Calculated properties

compound, symmetry, method, remark, result
Pt4SSe9V, No. 156, HSE12s, another spin order may be lower, net moment per formula unit 1.57 μB
Cl4MgNa2, No. 55, r2SCAN+rVV10, -, total magnetic moment 0.00 μB per formula unit
SiTi2, No. 140, r²SCAN, -, total spin moment per formula unit 0.00 μB
Ge2O6SrV, No. 60, r2SCAN+U, -, total magnetic moment per formula unit 0.00 μB
Sr2ZrRuO6, I4/m, HSE, another spin order may be lower, magnetic moment 2.0 μB/formula unit
Cr11Si24W, No. 22, r2SCANh, -, total magnetic moment 0.00 μB per formula unit
IO4Y, No. 29, r²SCAN, -, net moment per formula unit 0.00 μB
Br3Mg2MnP, No. 164, r2SCAN+rVV10, -, total spin moment per formula unit 0.00 μB